Mo9Se11 (P63/m), dilute Au solute by DFT (r2SCAN) (remark: it replaces Se; with a chemical potential of -1.12 eV for the replaced atom) -> impurity solution energy relative to its pure element 0.71 eV
Sn2RhLa (Cmcm), isolated Al solute atom by DFT (r2SCAN) (remark: it replaces Sn; with a chemical potential of -0.56 eV for the replaced atom) -> impurity solution energy relative to its pure element -0.66 eV
Ru7W (P-6m2), isolated Sn solute atom by DFT (r2SCAN) (remark: it replaces Ru; with a chemical potential of -0.01 eV for the replaced atom) -> impurity solution energy relative to its pure element 0.72 eV
Rh3Y7 (P63mc), isolated Fe solute atom by DFT (r2SCAN) (remark: it replaces Rh; with a chemical potential of -1.79 eV for the replaced atom) -> impurity solution energy relative to its pure element 0.90 eV
Ni4YAs2 (P42/mnm), isolated Nb solute atom by DFT (r2SCAN) (remark: it replaces Y; with a chemical potential of -2.67 eV for the replaced atom) -> impurity solution energy relative to its pure element -0.42 eV
FeWB (Pnma), isolated Rh solute atom by DFT (r2SCAN) (remark: it replaces Fe; with a chemical potential of 0.0 eV for the replaced atom) -> impurity solution energy relative to its pure element 0.49 eV
C11b WSi2, isolated Ca solute atom by DFT (r2SCAN) (remark: it replaces W; with a chemical potential of -0.94 eV for the replaced atom) -> impurity solution energy relative to its pure element 3.20 eV
Y2C3 (I-43d), dilute Zr solute on Y's site by DFT (r2SCAN) (remark: with a chemical potential of -0.68 eV for the replaced atom) -> impurity solution energy relative to its pure element -0.63 eV
L10 PdFe, isolated Cu solute atom by DFT (r2SCAN) (remark: it replaces Fe; with a chemical potential of -0.02 eV for the replaced atom) -> impurity solution energy relative to its pure element 0.04 eV
Ni2BaGe2 (Pnma), isolated P solute atom by DFT (r2SCAN) (remark: it replaces Ge; with a chemical potential of -0.98 eV for the replaced atom) -> impurity solution energy relative to its pure element -1.90 eV
chi-Co3W, isolated Ru solute atom by DFT (r2SCAN) (remark: it replaces Co; with a chemical potential of 0.0 eV for the replaced atom) -> impurity solution energy relative to its pure element 0.10 eV
TaTi7N8 (Fm-3m), isolated Mn solute atom by DFT (r2SCAN) (remark: it replaces Ta; with a chemical potential of -1.56 eV for the replaced atom) -> impurity solution energy relative to its pure element -0.42 eV
Fe5Al8 (I-43m), dilute Mn solute by DFT (r2SCAN) (remark: it replaces Fe; with a chemical potential of -0.25 eV for the replaced atom) -> impurity solution energy relative to its pure element -0.52 eV
W2C (Pbcn), dilute O dopant on a C site (OC) by DFT (r2SCAN) (remark: with a chemical potential of -0.35 eV for the replaced atom) -> impurity solution energy relative to its pure element -0.32 eV
V5SiC2 (I4/mcm), dilute O dopant on a C site (O_C) by DFT (r2SCAN) (remark: with a chemical potential of -1.24 eV for the replaced atom) -> impurity solution energy relative to its pure element -2.63 eV
WC-type NbN (P-6m2), isolated Si solute atom by DFT (r2SCAN) (remark: it replaces Nb; with a chemical potential of -1.63 eV for the replaced atom) -> impurity solution energy relative to its pure element 2.89 eV
Pt (Fm-3m), dilute Ba solute by DFT (r2SCAN) (remark: it replaces Pt) -> impurity solution energy relative to its pure element 1.45 eV, enthalpy of solution at saturation 4.85 eV, volume change 15.4 Å³ per solute atom, E_bind of the solute with its most strongly bound neighboring vacancy 1.33 eV
Sn2ZnY (P4/nmm), isolated Si solute atom by DFT (r2SCAN) (remark: it replaces Sn; with a chemical potential of 0.0 eV for the replaced atom) -> impurity solution energy relative to its pure element 0.16 eV
C49 TiSi2, isolated Cr solute atom by DFT (r2SCAN) (remark: it replaces Ti; with a chemical potential of -1.64 eV for the replaced atom) -> impurity solution energy relative to its pure element 0.47 eV
VGe2 (P6222), dilute As solute by DFT (r2SCAN) (remark: it replaces Ge; with a chemical potential of 0.0 eV for the replaced atom) -> impurity solution energy relative to its pure element 0.00 eV
ZrSiSe (P4/nmm), isolated As solute atom by DFT (r2SCAN) (remark: it replaces Se; with a chemical potential of -1.65 eV for the replaced atom) -> impurity solution energy relative to its pure element -0.53 eV
silver subfluoride (Ag2F), isolated Mn solute atom by DFT (r2SCAN) (remark: it replaces Ag; with a chemical potential of -0.2 eV for the replaced atom) -> impurity solution energy relative to its pure element -1.57 eV
beta-V3S, isolated Si solute atom by DFT (r2SCAN) (remark: it replaces S; with a chemical potential of -2.64 eV for the replaced atom) -> impurity solution energy relative to its pure element -2.04 eV
AlAg2Sc (Fm-3m), isolated Ba solute atom by DFT (r2SCAN) (remark: it replaces Sc; with a chemical potential of -1.0 eV for the replaced atom) -> impurity solution energy relative to its pure element 1.43 eV